Crystal & Space group & Method & Remark & Result \\
\hline
tetragonal Hf-Cu-Al compound HfCuAl5 & P4/mmm, No. 123 & r²SCAN & - & spectral width of the indefinite-permittivity range 0.00 eV; interband ε_2 averaged over 800–2500 nm 31 \\
C22H36CoN6O12 & P-1 & r2SCAN+rVV10 & - & ΔE_hull 123 meV per atom; E_coh 4.65 eV/atom; mass density 1.64 g/cm3 \\
SrFe6Ge6 & P6/mmm & r²SCAN & - & elastic constant C11 206 GPa; elastic constant C12 64.6 GPa; elastic constant C13 44.8 GPa; elastic constant C33 306 GPa; elastic constant C44 62.6 GPa \\
monoclinic sodium neptunium vanadium sulfide (Na3NpV2S6) & C2/m, No. 12 & r²SCAN & - & formation enthalpy -1.55 eV/atom \\
orthorhombic lanthanum chromium sulfide (La3CrS6) & Pnnm, No. 58 & r2SCAN shifted to the HSE06 gap & - & refractive index for 589 nm light polarised parallel to the a-axis 3.06; refractive index at 589 nm for light polarized along b 3.04; index of refraction for c-polarized light (589 nm) 3.27 \\
K2TiOS2 & C2/c & r2SCAN shifted to the HSE06 gap & - & calculated energy difference ΔE (absorption onset minus band gap) 0.03 eV; photon energy hν at the 10 per micron onset of direct absorption 2.69 eV; linear absorption coefficient (direct transitions, 589 nm) 0.00 per μm; ideal solar cell efficiency for a 0.5 μm thick absorber with direct absorption only 10.5 % \\
hexagonal Zr(0001)/cubic ZnS(110) junction & - & r2SCAN+rVV10 & - & shortest interatomic distance across the interface 2.47 angstrom; interfacial dipole 0.139 eV \\
tetragonal Ti-Pt-Cu compound TiPt14Cu & P4/mmm, No. 123 & r²SCAN & - & interband ε_2 at 3 eV 13; interband ε_2 at 5 eV 5.5 \\
Sc2Pt2Ga & C2/c & r²SCAN & - & 3d orbital population per Sc atom (occupied states) 1.7; DOS-weighted average of E − E_F over occupied Sc 3d states -2.49 eV; 5d orbital population per Pt atom (occupied states) 9.0; DOS-weighted average of E − E_F over occupied Pt 5d states -3.95 eV; 4s orbital population per Ga atom (occupied states) 1.3; DOS-weighted average of E − E_F over occupied Ga 4s states -6.98 eV \\
monoclinic C13H13N3O & Pc, No. 7 & r2SCAN+rVV10 & - & ΔE_hull 159 meV per atom; E_coh 5.04 eV/atom; mass density 1.38 g/cm3 \\
tetragonal Ti-W compound TiW4 & I4/m, No. 87 & PBEsol & without LO-TO splitting & highest Γ-point phonon frequency 296 1/cm \\
HfZr2C2 & C2/c & r²SCAN & - & formation enthalpy -0.85 eV/atom \\
tetragonal Y-Ag-In compound Y4AgIn & P4/mmm, No. 123 & r²SCAN & - & elastic shear modulus 27.9 GPa; Young modulus 71.5 GPa; Poisson ratio 0.28; mass density 5.70 g/cm3; bulk modulus B 54.7 GPa; elastic anisotropy index Aᵁ 1.3 \\
monoclinic NH4CrCl3 & Cc, No. 9 & a study of an altermagnet's splitting in HSE06 (with r2SCAN+rVV10's k-mesh correction) & from a coarse k-mesh & average altermagnetic splitting ⟨ΔE⟩ from HSE06 0.112 eV \\
rhombohedral GeSn8C & R3m, No. 160 & PBEsol & - & minimum optical phonon frequency ω_min at the Γ point (imaginary modes negative) 25.18 1/cm \\
CdWN2 & P63/mmc & r²SCAN & - & thermal-conductivity-weighted median phonon mean free path at 300 K from r2SCAN BTE calculations 109.0 nm; four-phonon contribution to the total scattering rate of heat-carrying phonons at 300 K (BTE, r2SCAN) 9.1 %; κ_L/κ_L,bulk for a grain size of 50 nm (r2SCAN, 300 K) 38.9 % \\